Simulation summary

With HSE06, we obtain for Ca3Gd2Sb3O14 (space group C2/m) a calculated E_g of 0.00 eV. With r²SCAN+rVV10, we obtain for the BP(110) (zinc blende structure)–Al(111) interface (remark: this method failed its lab check) a work of separation of 1.70 J m-2, a work of adhesion W_ad (at most 2γ_metal) of 1.70 J m-2 and an equilibrium wetting angle θ_eq of 50 degrees. Calculations on PdRe2O8 (space group C222_1) with G0W0 from r²SCAN, before the exciton yield a calculated G0W0 band gap without excitonic effects of 3.15 eV. With r²SCAN+rVV10, we obtain for HfGeO4 (space group I4_1/a) a crystal density of 8.50 g cm⁻³, an energy relative to competing phases of -21 meV per atom and an E_coh of 6.59 eV atom⁻¹. With HSE06, we obtain for SrCaGe (space group Pnma) a calculated min. direct gap of 0.87 eV, a calculated band gap with SOC of 0.85 eV, a crystal density of 3.59 g cm⁻³ and an energy relative to competing phases of -31 meV per atom. Calculations on orthorhombic PdSi with HSE06 yield a formation enthalpy of -0.65 eV atom⁻¹. In the lab, it shows a formation enthalpy of -57.8 kJ/mol, or -0.3 eV/atom. With PET-OMat-S (machine-learned potential), we obtain for V3Pt5 (space group Amm2) a softest optical mode frequency at q = 0 (negative if unstable) of 71.93 cm-1. With MS2, we obtain for HfTiTaPd (space group P4mm) (remark: doubtful: it includes the strain energy of another functional's geometry) a formation enthalpy of -0.31 eV atom⁻¹.